Calculated properties

V2Ga3Al4 in C2/m by r²SCAN → minimum V–Ga interatomic distance 2.61 Å, nearest-neighbour Ga–Ga distance 2.62 Å, nearest-neighbour Al–Al distance 2.64 Å
ScHfAu₂Ga₂ in P-6m2, no. 187 by r²SCAN → minimum Au–Ga interatomic distance 2.56 Å, minimum Sc–Ga interatomic distance 2.88 Å, minimum Hf–Au interatomic distance 2.90 Å
Pd₂AuBi₂ in Immm, no. 71 by r²SCAN → minimum Pd–Au interatomic distance 2.73 Å, minimum Pd–Bi interatomic distance 2.95 Å
kagome potassium vanadium antimonide by r2SCAN+rVV10 → minimum V–Sb interatomic distance 2.72 Å, nearest-neighbour V–V distance 2.72 Å, minimum K–Sb interatomic distance 3.85 Å
In₂GaAlS₄ in I-4, no. 82 by r2SCAN+rVV10 → minimum Al–S interatomic distance 2.26 Å, minimum Ga–S interatomic distance 2.28 Å, minimum In–S interatomic distance 3.10 Å
LaGeSi in Immm, no. 71 by r²SCAN → nearest-neighbour Si–Si distance 2.36 Å, minimum Ge–Si interatomic distance 2.43 Å, minimum La–Si interatomic distance 3.19 Å
Au₂P₃ in C2/m, no. 12 by r²SCAN → nearest-neighbour P–P distance 2.21 Å, minimum Au–P interatomic distance 2.34 Å
SrMg₃Ir in P4/nmm, no. 129 by r²SCAN → minimum Mg–Ir interatomic distance 2.53 Å, minimum Sr–Mg interatomic distance 3.57 Å